DFT results

SrPd2AsBi (I4mm) | PBEsol | unit-cell volume (10 atoms) 224.1 Å³ | volume per atom 22.41 Å³
Au5 Ho2 (P21/m) | PBE | cell volume V (Z = 2) 284.9 Å³
B2 LaTl | r2SCAN+rVV10 | unit-cell volume 61.68 Å³ | number of atoms in the cell 2
C5 Hf2 V4 (R-3m) | PBEsol | unit cell volume (hexagonal axes, Z = 3) 369.7 Å³
O12 Pb1 Tl4 U3 (Im-3m) | r²SCAN | cell volume 676.8 Å³ | number of atoms in the cell 40
Li2 N10 Zr7 (C2/m) | r²SCAN | volume of the unit cell 517.9 Å³ | number of atoms in the cell 38
Ge2 Si2 Ta1 Ti1 (F222) | TPSS | volume of the unit cell 360.0 Å³ | number of atoms in the cell 24 | volume per atom 15.00 Å³
NbNi2Al3 (P4/mmm) | LDA | volume of the conventional unit cell (6 atoms) 77.27 Å³
Al1 Ga4 N5 (I-4m2) | r²SCAN | volume of the unit cell 223.6 Å³ | number of atoms in the cell 20 | volume per atom 11.18 Å³
Nb1 O4 W1 (Pmn21) | PBE | volume of the unit cell (Z = 2) 139.7 Å³ | volume per atom 11.64 Å³
Hf1 K2 Te6 Y2 (C2/m) | r2SCAN+rVV10 | unit cell volume (Z = 2) 794.6 Å³ | volume per atom 36.12 Å³
V3Co2NiSi3 (P3m1) | MACE-MPA-0 (machine-learned potential) | unit cell volume (9 atoms) 122.9 Å³ | volume per atom 13.65 Å³
Ni2 Pd4 Sn3 (Amm2) | optB88-vdW | unit cell volume (Z = 2) 301.7 Å³ | volume per atom 16.76 Å³
MgHg5Se3Te3 (P3m1) | PBE+D3(BJ) | unit cell volume 386.9 Å³ | number of formula units Z 1 | volume per atom 32.24 Å³
cubic perovskite strontium cobaltate | PBEsol | conventional cell volume 53.53 Å³ | number of formula units Z 1
Ca1 Cu2 S4 Si1 (I-42m) | r²SCAN | cell volume V (16 atoms) 313.3 Å³
Ba3 Bi1 In1 (C2/m) | r2SCAN+rVV10 | cell volume (Z = 4) 840.0 Å³
Sc3O (P6322) | r²SCAN | unit cell volume (8 atoms) 143.1 Å³ | volume per atom 17.89 Å³
C15 MgCu2 | SevenNet-l3i5 (machine-learned potential) | unit cell volume (Z = 8) 346.9 Å³
Co3 Ir3 Mo1 Ti1 (P-4m2) | r2SCAN+rVV10 | volume of the unit cell 102.3 Å³ | number of formula units Z 1
Sn3 Te1 (P4/mmm) | r²SCAN | cell volume V 120.1 Å³ | number of atoms in the cell 4
As2 Ge2 S2 Se3 (P-3m1) | optB86b-vdW | volume of the conventional unit cell (Z = 1) 195.4 Å³
SnSi3 (R3m) | PBEsol | unit cell volume (hexagonal axes) 280.1 Å³ | number of formula units Z 3
Pb2HFBr2 (P-4m2) | r²SCAN | cell volume V 133.5 Å³ | number of atoms in the cell 6
Cu2 Ga1 In1 Pd4 (I4/mmm) | PBEsol | volume of the unit cell 229.0 Å³ | number of atoms in the cell 16
HfAlC2 (R-3m) | MACE-MPA-0 (machine-learned potential) | volume of the unit cell (hexagonal axes, Z = 3) 137.2 Å³ | volume per atom 11.44 Å³
B2 N1 P1 (R3m) | MACE-MPA-0 (machine-learned potential) | cell volume (hexagonal axes, Z = 3) 107.9 Å³ | volume per atom 8.991 Å³
Al4 V2 Zr1 (I4/mmm) | r²SCAN | unit cell volume 224.3 Å³ | number of atoms in the cell 14
Ge2 Ru2 Th1 (I4/mmm) | rev-vdW-DF2 | cell volume V (10 atoms) 182.0 Å³
Hf1 Pt3 Se8 (C2/m) | PBE+D3(BJ) | unit cell volume 523.9 Å³ | number of atoms in the cell 24
lanthanum aluminium oxide (C2/m) | SevenNet-l3i5 (machine-learned potential) | unit cell volume (20 atoms) 288.9 Å³
BaTe3 (P-421m) | r2SCANh | unit cell volume (8 atoms) 289.8 Å³